Calculated properties

| Crystal | Symmetry | System | Functional | Remark | Result | observed |
|---|---|---|---|---|---|---|
| calcite LuBO3 | - | - | PBEsol | - | elastic stiffness c13 111.2 GPa; elastic stiffness c33 171.7 GPa; elastic stiffness c44 69.28 GPa; Poisson's ratio from the Hill-averaged bulk and shear moduli 0.314; longitudinal sound velocity v_l (polycrystalline) 5.939 km/s; shear sound speed (polycrystalline) 3.093 km/s | - |
| cubic CaMnF3 | No. 221 | - | r2SCAN+U | - | theoretical minimum direct energy gap 2.37 eV | - |
| tetragonal Li2CuVS4 | No. 82 | - | a fit to the RPA's screening (on r2SCAN's bands) | - | reciprocal screening length 1.19 Å⁻¹ | - |
| rhombohedral La2Rh3Bi | No. 166 | - | r2SCAN+rVV10 | - | D_calc 10.60 g cm⁻³; E_hull (compound itself excluded from the hull) 127 meV atom⁻¹; cohesive energy (E_coh) 5.42 eV/atom; total density of states (TDOS) at E_F 0.70 per eV per atom | - |
| tetragonal Ti2NbCN2 | No. 139 | - | r2SCAN | - | bulk modulus B 298 GPa | - |
| triclinic ordered CuAs1.5P0.5 | No. 2 | - | r2SCAN | - | ΔE_f -0.04 eV/atom | - |
| Fe5Co3 | P4/mbm | - | r2SCAN | - | cell volume per atom 11.4 A^3/atom | - |
| BaMg3Te4 | Ama2 | - | HSE06 | - | theoretical energy gap 3.10 eV | - |
| HfGeN2 | C2/m | - | r2SCAN | doubtful | orientationally averaged effective hole mass (harmonic average) 0.267 m0 | - |
| cubic KPaO3 | No. 221 | (100) surface plane | r2SCAN+rVV10 | - | surface energy per unit area 1.18 J/m² | - |
| rhombohedral La3AlC | No. 160 | - | r2SCAN | - | ΔE_f -0.29 eV/atom | - |
| triclinic Ag2Hg(CN)4 | No. 1 | - | r2SCAN+rVV10 | - | theoretical minimum direct energy gap 2.55 eV | - |
| tetragonal ZrTaCN | No. 123 | - | MACE-MPA-0 (machine-learned potential) | - | elastic stiffness c44 123.4 GPa; Poisson's ratio from the Hill-averaged bulk and shear moduli 0.280; longitudinal sound velocity v_l (polycrystalline) 6.983 km/s; shear sound speed (polycrystalline) 3.858 km/s; θ_D^el 562.6 K | - |
| tetragonal LiMnP | No. 129 | - | r2SCAN+rVV10 | - | D_calc 3.71 g cm⁻³; E_hull (compound itself excluded from the hull) 119 meV atom⁻¹; cohesive energy (E_coh) 3.51 eV/atom; total density of states (TDOS) at E_F 0.17 per eV per atom | LiMnP (LiMnP type, P4/nmm): density 3.05 g/cm³ (measured density) |
| cubic V2O5 | No. 216 | - | r2SCAN+U | - | D_calc 3.20 g cm⁻³; E_hull (compound itself excluded from the hull) 277 meV atom⁻¹ | V2O5 (Pmmn): density 3.36 g/cm³ (293 K) |
| rhombohedral CsLuZn3Te5 | No. 160 | - | r2SCAN | - | cell volume per atom 32.5 A^3/atom | - |